compound	symmetry	case	method	remark	highest Γ-point phonon frequency [cm⁻¹]
CdHgS<sub>2</sub>	#122	biaxial ε<sub>∥</sub> = +1.5%, (100) plane	Stillinger-Weber (force field)	without LO-TO splitting	364
Br<sub>4</sub>Cs<sub>3</sub>Rb	#65	under uniaxial strain of +1% in the [001] direction	r2SCAN meta-GGA	without LO-TO splitting	87